| Formula | Space group | Theory | Remark | Result |
|---|---|---|---|---|
| Ba3Tl2O5Se | P4/mmm | PBEsol | - | cell volume 216.6 Å³; number of atoms in the cell 11; volume per atom 19.70 Å³ |
| IrLaBa3 | P4/mmm, #123 | r2SCAN | - | cell volume 235.0 Å³; number of atoms in the cell 5; volume per atom 47.00 Å³ |
| RbC | Immm, #71 | BEEF-vdW | - | cell volume (8 atoms) 254.7 Å³ |
| VNiN | P4/nmm, #129 | r2SCAN | - | cell volume 56.64 Å³; number of atoms in the cell 6 |
| SnGeS2Se2 | P222, #16 | PET-MAD-S 1.6+D3(BJ) (machine-learned potential) | doubtful: it relaxed to a cell whose proportions differ from the given one's by over 8% | cell volume 355.2 Å³; number of formula units Z 2 |
| LaZnSi | P63/mmc | PBEsol | - | cell volume (6 atoms) 130.4 Å³; volume per atom 21.73 Å³ |
| SnCu2BaS4 | C2221, #20 | r2SCAN | - | cell volume 777.0 Å³; number of atoms in the cell 32; volume per atom 24.28 Å³ |
| CuTiHf | Cmmm, #65 | PET-OMat-S (machine-learned potential) | - | cell volume 205.5 Å³; number of atoms in the cell 12; volume per atom 17.13 Å³ |
| Tl2Al2TeSe3 | P3m1, #156 | HSE06 | - | cell volume 201.9 Å³; number of formula units Z 1; volume per atom 25.23 Å³ |
| PoSe2 | P-1 | LDA | - | cell volume 80.89 Å³; number of formula units Z 1; volume per atom 26.96 Å³ |
| WMo3O12 | Cm, #8 | r2SCAN | - | cell volume (32 atoms) 451.1 Å³ |
| Mg3BaCsP3 | P4/nmm, #129 | LAK | - | cell volume 419.5 Å³; number of atoms in the cell 16; volume per atom 26.22 Å³ |
| LaIrZnGe2 | P4/nmm | r2SCAN | - | cell volume 194.8 Å³; number of atoms in the cell 10 |
| Zn4AuIr2 | Cmmm, #65 | SevenNet-l3i5 (machine-learned potential) | - | cell volume (14 atoms) 224.3 Å³ |
| CuAgBaSi | R3m, #160 | MS-B86bl | - | cell volume (hexagonal axes) 280.6 Å³; number of atoms in the cell 12 |
| Fe4TbSb8 | I4/mmm, #139 | PBE | - | cell volume 576.2 Å³; number of atoms in the cell 26; volume per atom 22.16 Å³ |
| Sn2NbS3Te2Se | Cm, #8 | rev-vdW-DF2 | - | cell volume (Z = 2) 471.3 Å³ |
| LiPd2 | R-3m | r2SCAN | - | cell volume (hexagonal axes, 9 atoms) 127.5 Å³ |
| chalcopyrite InAgTe2 | - | PET-MAD-S 1.6 (machine-learned potential) | - | cell volume 544.8 Å³; number of formula units Z 4 |
| SnCuO3 | R-3, #148 | r2SCAN | - | cell volume (hexagonal axes) 339.2 Å³; number of formula units Z 6; volume per atom 11.31 Å³ |
| CFN | Pmmn, #59 | PBEsol+D3(BJ)-ATM | doubtful: it relaxed to a cell whose proportions differ from the given one's by over 8% | cell volume 103.8 Å³; number of atoms in the cell 6; volume per atom 17.29 Å³ |
| La2SnO2 | I4/mmm | r2SCAN | - | cell volume (Z = 2) 239.4 Å³ |
| corundum-type Ti2O3 | - | PBEsol | - | cell volume (hexagonal axes, 30 atoms) 306.0 Å³ |
| Tl2Cu6Se3S | Cm | LDA | - | cell volume 426.9 Å³; number of atoms in the cell 24; volume per atom 17.79 Å³ |